| formula | symmetry | system | functional | result | measured |
|---|---|---|---|---|---|
| trigonal Ga3Al3TeSe2S3 | P31m | (0001) plane strained biaxially by +1% | rVV10 | calculated bandgap 0.92 eV | - |
| orthorhombic CaPtO3 | Pnma | - | r2SCAN | hull distance 52 meV atom⁻¹; cohesion energy 5.00 eV per atom; density 8.13 g/cm^3; E_form (SOC) -1.759 eV per atom | - |
| glassy SiO2-MgO-Al2O3 (molar ratio 81.1:13.7:5.3) | - | - | a learned potential | density 2.290 g/cm^3; total atom concentration 68.719 atoms/nm³; average cation CN 4.078 | - |
| MnO (100)/Cu2ZnSiS4 (110) interface | - | - | r2SCAN+rVV10 | separation work 0.60 J/m^2; shortest film–substrate distance 2.07 Å; interface dipole Δ -0.80 eV | - |
| monoclinic GaAlTe3 | Cc | - | r2SCAN+rVV10 | hole effective mass at 9° from the c axis 0.23 m₀; hole effective mass along [010] 1.3 m₀; effective mass of holes at 9° to the bc-plane normal 3.6 m₀ | - |
| rhombohedral Cu3NbSeS3 | R3m | holes | r2SCAN + spin-orbit coupling | thermopower at 900 K for a doping level of 1e+18 cm⁻³ 748 μV/K; thermopower at 900 K for a doping level of 1e+19 cm⁻³ 550 μV/K; thermopower at 900 K for a doping level of 1e+20 cm⁻³ 354 μV/K; thermopower at 900 K for a doping level of 1e+21 cm⁻³ 172 μV/K | - |
| MnTiF6 | Fm-3m | (001) surface, 11.9 Å film | HISS | conduction band minimum below the vacuum level 4.40 eV | - |
| orthorhombic Y4RuTe3 | Cmmm | - | r2SCAN+rVV10 | Im ε_inter at ħω = 3 eV 8.1; Im ε_inter at ħω = 5 eV 10 | - |
| tetragonal PuSbTe | P4/nmm | - | r2SCAN+rVV10 | Drude plasma energy ħΩ_p 1.86 eV; RMS Fermi velocity 5.46 ×10⁵ m/s; ρλ 89.6 ×10⁻¹⁶ Ω m²; smallest principal plasma frequency 0.52 eV; largest intraband plasma frequency 2.25 eV; ρλ product along the best axis 62.4 ×10⁻¹⁶ Ω m² | - |
| alpha-Si3N4 | - | - | r2SCAN | combined compliance S11 + S12 (0 K) 1.97 1/TPa; compliance coefficient S13 (0 K) -0.53 1/TPa; compliance coefficient S33 (0 K) 2.41 1/TPa | - |
| BeO | P42/mnm | - | r2SCAN | electronic part of the relative permittivity (ε_el) 2.88; ionic dielectric constant ε_ion 3.90; optical refractive index 1.70; birefringence 0.014; normal-incidence reflectivity from ε_∞ 0.067; electronic polarisability 1.31 Å³ per formula unit | BeO (P63mc): electronic permittivity = 2.93 (infrared Lorentz oscillator parameter), size of the birefringence = 0.014 (single crystal); BeO (bromellite (wurtzite type), P63mc): refractive index = 1.719 (at 589 nm) |
| rhombohedral HfCo12B6 | R-3m | - | r2SCAN | net magnetization 0.49 μ_B/atom | - |
| tetragonal Zn5SnSi | P4/mmm | keeping the Pd5SnSi lattice | HISS | density of states N(E) averaged over approximately E_F ± 0.2 eV 0.241 states/eV per atom | - |
| tetragonal Ti4CoP | I422 | - | PET-OMat-S (machine-learned potential) | shear modulus (VRH average) 46.21 GPa; VRH Young's modulus 124.5 GPa; C11 193.2 GPa; C12 122.2 GPa; C13 103.4 GPa; C33 182.7 GPa | - |
| AsPS3 | Ima2 | - | r2SCAN and r2SCAN+rVV10 | largest component of the Pockels tensor 8.06 pm/V; maximum n³r 65.0 pm/V; max. EO figure of merit n³r/ε_r (ε_r parallel to the field) 15.5 pm/V | - |
| 2D heterostructure WSe2/PtSTe | - | - | r2SCAN+rVV10 | E_bind 16.0 meV/Å^2; interlayer distance d 3.71 Å; interface dipole Δ 0.0198 eV | - |